Simulation summary

Pd1 Pt1 Ti1 Zn1 [I-4m2, No. 119] by r2SCAN → interband ε2 (3 eV) 18, interband ε2 (5 eV) 8.8
PtAuZn6 [C2/m] by r2SCAN → interband ε2 (0.5 eV) 42, interband ε2 (0.75 eV) 46, interband ε2 (1 eV) 40, interband ε2 (1.25 eV) 40, interband ε2 (1.5 eV) 35, interband ε2 (2 eV) 19
ordered Ba$_{0.5}$Sr$_{0.5}$In$_2$ [P-6m2, No. 187] by r2SCAN → interband ε2 (0.5 eV) 6.3, interband ε2 (0.75 eV) 11, interband ε2 (1 eV) 23, interband ε2 (1.25 eV) 27, interband ε2 (1.5 eV) 53, interband ε2 (2 eV) 28
Yb3Ge5 [P-62m] by r2SCAN → interband ε2 (3 eV) 14, interband ε2 (5 eV) 7.8
Cu1 Rh2 Y2 [Immm, No. 71] by r2SCAN → interband ε2 (3 eV) 14, interband ε2 (5 eV) 6.7
Ge3 Mo1 Nb4 [I4/mcm, No. 140] by r2SCAN → interband ε2 (3 eV) 19, interband ε2 (5 eV) 12
Au1 C1 Zr3 [Cmcm, No. 63] by r2SCAN → interband ε2 (3 eV) 9.8, interband ε2 (5 eV) 8.5
Mg3Ag [P63/mmc] by r2SCAN → interband ε2 (3 eV) 5.2, interband ε2 (5 eV) 0.97
BaSrAu2Ga2 [P-3m1] by r2SCAN → interband ε2 (0.5 eV) 51, interband ε2 (0.75 eV) 26, interband ε2 (1 eV) 17, interband ε2 (1.25 eV) 16, interband ε2 (1.5 eV) 18, interband ε2 (2 eV) 11
Pd9 Pt1 Sn2 [P4/mmm, No. 123] by r2SCAN → interband ε2 (3 eV) 12, interband ε2 (5 eV) 5.7
Ca5 In1 Pt2 [I4/mcm, No. 140] by r2SCAN → interband ε2 (3 eV) 5.7, interband ε2 (5 eV) 4.7
Ag1 Mg1 Zn2 [P4mm, No. 99] by r2SCAN → interband ε2 (0.5 eV) 50, interband ε2 (0.75 eV) 73, interband ε2 (1 eV) 42, interband ε2 (1.25 eV) 43, interband ε2 (1.5 eV) 47, interband ε2 (2 eV) 31